Q: What does r2SCAN give for Ir1 Li1 (space group P-6m2, no. 187)?
A: The unit cell volume is 26.50 Å³ and the number of formula units Z is 1.

Task: estimate the PET-OMAD-S+D3(BJ) (machine-learned potential) result for Cu2 Ga1 In1 Se4 (space group I-4, no. 82).
Answer: unit cell volume (16 atoms) 352.3 Å³ and volume per atom 22.02 Å³

Task: estimate the r2SCAN result for Ba1 Cl4 Li2 (space group I422, no. 97).
Answer: unit cell volume 351.5 Å³ and number of formula units Z 2

Task: estimate the LDA result for zinc-blende InBi.
Answer: unit cell volume 296.0 Å³, number of formula units Z 4 and volume per atom 37.00 Å³

Q: What does LDA give for Au2AgIn2Sn (space group P-4m2)?
A: The unit cell volume (Z = 1) is 131.5 Å³.

Task: estimate the PBE+D3(BJ) result for Al1 O3 Y1 (space group P3m1, no. 156).
Answer: unit cell volume (Z = 1) 60.21 Å³

Task: estimate the r²SCAN+SOC result for Nb1 Sb1 Si1 (space group P4/nmm, no. 129).
Answer: unit cell volume (Z = 2) 109.8 Å³

Task: estimate the r2SCAN result for Bi2 Ga2 Sn1 (space group R-3m, no. 166).
Answer: unit cell volume (hexagonal axes) 1974 Å³, number of formula units Z 12 and volume per atom 32.90 Å³

Q: What does r2SCAN give for In1 Na2 Sc1 Se4 (space group P2/m, no. 10)?
A: The unit cell volume is 188.2 Å³ and the number of atoms in the cell is 8.

Q: What does PBE give for Ga3 In1 O6 (space group R3, no. 146)?
A: The unit cell volume (hexagonal axes) is 325.1 Å³ and the number of formula units Z is 3.

Task: estimate the OFR2 result for hexagonal CuS.
Answer: unit cell volume 198.6 Å³, number of atoms in the cell 12 and volume per atom 16.55 Å³

Task: estimate the HSE06 result for Ga1 In2 La1 O6 (space group R-3, no. 148).
Answer: unit cell volume (hexagonal axes) 428.7 Å³ and number of atoms in the cell 30

Q: What does SevenNet-0 (machine-learned potential) give for HfMn2P2 (space group I4/mmm)?
A: The unit cell volume is 130.8 Å³ and the number of formula units Z is 2.

Task: estimate the r2SCAN result for AlB2-type NbB2 (space group P6/mmm, no. 191).
Answer: unit cell volume 27.69 Å³ and number of formula units Z 1

Q: What does r²SCAN+rVV10 give for Mg3 O5 Zr1 (space group Pc, no. 7)?
A: The unit cell volume (72 atoms) is 751.0 Å³ and the volume per atom is 10.43 Å³.

Q: What does HSEsol give for K4Ge(P2S6)2 (space group C2/c)?
A: The unit cell volume (Z = 4) is 2191 Å³.

Task: estimate the r2SCAN result for Au1 Mg2 Sc1 (space group P4mm, no. 99).
Answer: unit cell volume (4 atoms) 81.93 Å³

Task: estimate the PBEsol result for β-Nb2C.
Answer: unit cell volume 123.7 Å³ and number of formula units Z 3

Task: estimate the r²SCAN+rVV10 result for S3 Y2 (space group Ia-3, no. 206).
Answer: unit cell volume 2029 Å³ and number of formula units Z 16

Q: What does PBEsol give for Ag3 Ga1 (space group R-3m, no. 166)?
A: The unit cell volume (hexagonal axes, Z = 3) is 196.7 Å³.

Q: What does BEEF-vdW give for Ca2Ni (space group I4/mcm)?
A: The unit cell volume is 322.0 Å³ and the number of atoms in the cell is 12.

Q: What does OFR2 give for F6 Sc1 W1 (space group Fm-3m, no. 225)?
A: The unit cell volume is 527.7 Å³ and the number of atoms in the cell is 32.

Task: estimate the PBEsol result for K1 Mn1 Se2 (space group R3m, no. 160) (remark: not the ground state).
Answer: unit cell volume (hexagonal axes) 280.7 Å³, number of atoms in the cell 12 and volume per atom 23.39 Å³

Q: What does PBE+D3(BJ) give for Pd1 S6 Ta2 (space group C2/m, no. 12)?
A: The unit cell volume (Z = 2) is 336.0 Å³.

Q: What does SevenNet-0 (machine-learned potential) give for SmFe2Pb2 (space group I4/mmm)?
A: The unit cell volume (10 atoms) is 206.6 Å³ and the volume per atom is 20.66 Å³.

Task: estimate the r2SCAN result for Al1 Mg1 Ni2 Y8 (space group Imm2, no. 44).
Answer: unit cell volume (48 atoms) 1247 Å³

Task: estimate the r²SCAN+rVV10 result for Ca1 F4 Zn1 (space group C2/c, no. 15).
Answer: unit cell volume 296.2 Å³ and number of formula units Z 4

Q: What does r2SCAN give for Cs2MnSe2 (space group Ibam)?
A: The unit cell volume is 746.6 Å³, the number of atoms in the cell is 20 and the volume per atom is 37.33 Å³.

Q: What does PBEsol give for Cu2 Pb4 V1 Zr1 (space group P4mm, no. 99)?
A: The unit cell volume is 164.6 Å³ and the number of formula units Z is 1.

Q: What does SOGGA give for As1 Ta1 (space group I41md, no. 109)?
A: The unit cell volume is 135.4 Å³ and the number of formula units Z is 4.

Task: estimate the rVV10+SOC result for Ba1 Ge2 (space group P6/mmm, no. 191).
Answer: unit cell volume (Z = 1) 88.37 Å³

Q: What does r²SCAN+SOC give for Ir1 La1 Sb2 (space group P4/nmm, no. 129)?
A: The unit cell volume is 200.5 Å³ and the number of atoms in the cell is 8.